- La₃FeSn intermetallic (Pm3̄m, No. 221), Mössbauer hyperfine parameters of 119Sn: r2SCAN Sn isomer shift relative to CaSnO₃ or SnO₂ 1.80 mm/s, Mössbauer quadrupole splitting of tin 0.00 mm/s
- cesium thallium tin chloride CsTlSnCl₄ (I4mm, No. 107), Mössbauer hyperfine parameters of 119Sn: r²SCAN+rVV10 Sn isomer shift relative to CaSnO₃ or SnO₂ 4.12 mm/s, Mössbauer quadrupole splitting of tin 0.32 mm/s, V_zz(Sn) -3.91 ×10²¹ V/m², Sn-site field-gradient asymmetry parameter 0.00
- Zr2SnSb2 (P4/mbm), 119Sn Mössbauer spectrum: r2SCAN Sn isomer shift relative to CaSnO₃ or SnO₂ 2.36 mm/s, Mössbauer quadrupole splitting of tin -4.17 mm/s, V_zz(Sn) 50.3 ×10²¹ V/m², Sn-site field-gradient asymmetry parameter 0.00
- ScZnSn intermetallic (P6₃/mmc, No. 194), Mössbauer hyperfine parameters of 119Sn: r2SCAN Sn isomer shift relative to CaSnO₃ or SnO₂ 1.73 mm/s, Mössbauer quadrupole splitting of tin 0.00 mm/s, V_zz(Sn) -0.047 ×10²¹ V/m², Sn-site field-gradient asymmetry parameter 0.00
- CaPd₄AuSn₂ intermetallic (R3̄m, No. 166), Mössbauer hyperfine parameters of 119Sn: r2SCAN Sn isomer shift relative to CaSnO₃ or SnO₂ 1.66 mm/s, Mössbauer quadrupole splitting of tin -0.50 mm/s, V_zz(Sn) 6.03 ×10²¹ V/m², Sn-site field-gradient asymmetry parameter 0.00
- Sc3Pd3In2Sn (Amm2), 119Sn Mössbauer spectrum: r2SCAN Sn isomer shift relative to CaSnO₃ or SnO₂ 1.67 mm/s, Mössbauer quadrupole splitting of tin -1.10 mm/s, V_zz(Sn) 12.9 ×10²¹ V/m², Sn-site field-gradient asymmetry parameter 0.40
- filled skutterudite SnCo₄Sb₁₂, Mössbauer hyperfine parameters of 119Sn: r2SCAN Sn isomer shift relative to CaSnO₃ or SnO₂ 3.20 mm/s, Mössbauer quadrupole splitting of tin 0.00 mm/s
- CuAu₈Sn₂ intermetallic (Immm, No. 71), Mössbauer hyperfine parameters of 119Sn: r2SCAN Sn isomer shift relative to CaSnO₃ or SnO₂ 2.35 mm/s, Mössbauer quadrupole splitting of tin -0.50 mm/s, V_zz(Sn) 5.83 ×10²¹ V/m², Sn-site field-gradient asymmetry parameter 0.44
- Mg5Ga4Sn (P4/mmm), 119Sn Mössbauer spectrum: r2SCAN Sn isomer shift relative to CaSnO₃ or SnO₂ 2.38 mm/s, Mössbauer quadrupole splitting of tin 0.62 mm/s, V_zz(Sn) -7.46 ×10²¹ V/m², Sn-site field-gradient asymmetry parameter 0.00
- Pt12Ga3Sn (P4/mmm), 119Sn Mössbauer spectrum: r2SCAN Sn isomer shift relative to CaSnO₃ or SnO₂ 1.49 mm/s, Mössbauer quadrupole splitting of tin -0.23 mm/s, V_zz(Sn) 2.80 ×10²¹ V/m², Sn-site field-gradient asymmetry parameter 0.00
- Mg₅Au₆Sn intermetallic (Cmmm, No. 65), Mössbauer hyperfine parameters of 119Sn: r2SCAN Sn isomer shift relative to CaSnO₃ or SnO₂ 2.05 mm/s, Mössbauer quadrupole splitting of tin -0.21 mm/s, V_zz(Sn) 2.32 ×10²¹ V/m², Sn-site field-gradient asymmetry parameter 0.80
- NiAs-type SnPt (P6₃/mmc, No. 194), Mössbauer hyperfine parameters of 119Sn: r2SCAN Sn isomer shift relative to CaSnO₃ or SnO₂ 1.74 mm/s, Mössbauer quadrupole splitting of tin -0.50 mm/s, V_zz(Sn) 5.97 ×10²¹ V/m², Sn-site field-gradient asymmetry parameter 0.00